crystal  symmetry  functional  remark  ε(0)
ScAlN2  R-3m  r2SCAN  -  29.7
Ga2Al2PAs3  P-4m2  PBEsol  doubtful  13.0